Computed values

According to r²SCAN+rVV10 with HSE06 band edges, a tellurium monovacancy in Cd$_{3}$BeTe$_{4}$ [P$\bar{4}$3m, #215] (growth conditions giving the lowest defect formation energy) has a defect formation energy at mid-gap of 1.50 eV.
According to r²SCAN+rVV10 with HSE06 band edges, a calcium atom occupying an yttrium lattice site in Y$_{2}$Se$_{3}$ (diyttrium triselenide) [Fddd, #70] (16g (0.12, 0.12, 0.38), in the defect's most favourable growth limit) has a defect formation energy at mid-gap of 0.50 eV.
At the r²SCAN+rVV10 with HSE06 band edges level, a silicon atom occupying a nitrogen lattice site in C$_{17}$H$_{16}$N$_{2}$ [P$\bar{1}$, #2] (Wyckoff position 2i (0.17, 0.87, 0.19), chemical potentials set by the decomposition products) shows a defect formation energy at mid-gap of 4.62 eV.
According to r²SCAN with HSE06 band edges, Zn on Ta's site in ZnTa2O6 [P42/mnm] (in the growth that favours it most) has a defect formation energy at mid-gap of 0.99 eV.
At the r²SCAN with HSE06 band edges level, a neodymium monovacancy in Ruddlesden–Popper NaNdTiO$_{4}$ [P4/nmm, #129] (growth conditions giving the lowest defect formation energy) (remark: The perfect crystal gains by a distortion that a defect or a carrier set off in another calculation, so it is probably unstable at 0 K, and these numbers are for the undistorted form) shows a defect formation energy at mid-gap of 2.77 eV.
At the r²SCAN+rVV10 with HSE06 band edges level, magnesium on the zinc site in MgZn$_{2}$Te$_{3}$ [Cc, #9] (4a site at x = 0.0, y = 0.25, z = 0.5, growth conditions giving the lowest defect formation energy) shows a defect formation energy at mid-gap of 0.05 eV.
According to r²SCAN with HSE06 band edges, an oxygen monovacancy in MgZn$_{2}$O$_{3}$ [Imm2, #44] (4d position, fractional coordinates 0, 0.17, 0.75, optimal growth conditions for forming this defect) (remark: further charges may be stable) has a defect formation energy at mid-gap of 1.09 eV.
According to r²SCAN+rVV10 with HSE06 band edges, a nitrogen atom occupying a sulfur lattice site in Sb$_{2}$S$_{3}$ (diantimony trisulfide) [C2/m, #12] (4i, frac. coords. 0.29 0 0.37, growth conditions minimizing the defect's E$_{form}$) (remark: further charges may be stable) has a defect formation energy at mid-gap of 2.26 eV.
According to r²SCAN with HSE06 band edges, a lithium atom occupying a cadmium lattice site in BeCdGe$_{2}$P$_{4}$ [I$\bar{4}$, #82] (growth conditions giving the lowest defect formation energy) has a defect formation energy at mid-gap of 0.34 eV.
At the r²SCAN with HSE06 band edges level, interstitial Li in Mg2PN3 [Cmc21] (in the growth that favours it most) (remark: further charges may be stable) shows a defect formation energy at mid-gap of 1.99 eV.
At the r²SCAN with HSE06 band edges level, a carbon atom occupying an oxygen lattice site in La$_{5}$O$_{2}$NS$_{4}$ [C2/m, #12] (4i, frac. coords. 0.5 0 0.09, growth conditions minimizing the defect's E$_{form}$) (remark: further charges may be stable) shows a defect formation energy at mid-gap of 3.36 eV.
At the r²SCAN+rVV10 with HSE06 band edges level, a tin atom occupying an antimony lattice site in SbAs$_{3}$Se$_{6}$ [P2$_{1}$/m, #11] (growth conditions giving the lowest defect formation energy) shows a defect formation energy at mid-gap of 0.20 eV.